| crystal | space group | system | functional | remark | result |
|---|---|---|---|---|---|
| MgZnW2N4 | P-3m1 | - | r2SCAN | - | E_hull 17 meV per atom; cohesive energy of the solid 5.53 eV per atom; density 10.93 g/cm3; heat of formation with spin-orbit effects included -0.727 eV per atom |
| high-temperature hexagonal BaAl2O4 | - | electron transport | r2SCAN + SOC | - | thermopower S with 1e+18 carriers/cm³ at 900 K -542 μV/K; thermopower S with 1e+19 carriers/cm³ at 900 K -345 μV/K; thermopower S with 1e+20 carriers/cm³ at 900 K -162 μV/K |
| K3VO4 | I-42m | - | r2SCAN | signs depend on the cell's orientation | piezo constant e14 -0.41 C m⁻²; piezo constant e36 -0.47 C m⁻² |
| Gd0.875Lu0.125TaO4 | P2/c | random-alloy phase | r2SCAN | - | alloy formation energy relative to the end members 1.4 meV per atom; solid-solution interaction parameter W 0.075 eV per shared site; net spin moment ms 0.00 μ_B/atom; density 8.93 g/cm3; volume expansion relative to Vegard's rule 0.0 % |
| C14H12BrClN2O4 | P2_1 | - | r2SCAN+rVV10 | - | E_hull 329 meV per atom; cohesive energy of the solid 4.91 eV per atom; density 1.77 g/cm3 |
| Ti3NbMo4 | P4/mmm | - | mBEEF | - | average volume per atom 15.7 Å^3/atom |
| ZrRhIn | Pnma | - | r2SCAN | - | mean imaginary dielectric constant ε₂ due to interband transitions at wavelengths of 800 to 2500 nm 37 |
| Ti4PN2 | Cmcm | - | r2SCAN | - | R(450 nm) 51 %; R(550 nm) 58 %; R(633 nm) 60 %; R(650 nm) 60 % |